Computed values

Within r2SCAN, Sm3Ir in Pnma (remark: 4f levels left out) is found to have a density of states at the Fermi level of 0.96 per eV per atom, a Sommerfeld parameter γ from the bare DOS at E_F of 9.00 mJ/(mol K²), a mass density of 9.37 g/cm^3, a total magnetic moment without the 4f contribution of 0.33 μB per formula unit and a density of states at the Fermi energy including spin-orbit interaction of 0.87 per eV per atom.